Simulation summary

monoclinic copper(II) fluoride
functional: r²SCAN+rVV10
cell volume: 67.68 Å³
number of atoms in the cell: 6

Al3 Cu1 N2 S2 in P-4m2, tetragonal
functional: MACE-MPA-0 (machine-learned potential)
volume of the conventional unit cell (Z = 1): 114.2 Å³
volume per atom: 14.27 Å³

Co1 Ni5 in P-62m, hexagonal
functional: r2SCAN
cell volume: 63.22 Å³
number of formula units Z: 1
volume per atom: 10.54 Å³

Al2 Ga1 N2 P1 in P3m1, trigonal
functional: PBEsol
cell volume V: 81.76 Å³
number of formula units Z: 1
volume per atom: 13.63 Å³

LiCuFeSnS4 in I-4
functional: r2SCAN
cell volume V: 327.8 Å³
number of formula units Z: 2
volume per atom: 20.49 Å³

C1 Hf1 Sb1 Zr1 in P63mc, hexagonal
functional: r²SCAN+rVV10
unit-cell volume (8 atoms): 140.5 Å³
volume per atom: 17.56 Å³

face-centered cubic nickel
functional: PBEsol
volume of the conventional unit cell: 41.47 Å³
number of atoms in the cell: 4

AlTe (aluminum monotelluride) in C2/m, monoclinic
functional: LDA
unit cell volume (Z = 12): 719.9 Å³